| Compound | Space group | Method | Volume of the unit cell [Å³] | Number of atoms in the cell |
|---|---|---|---|---|
| NiCuS₆ | Pnn2, #34 | r2SCAN+rVV10 | 270.2 | 16 |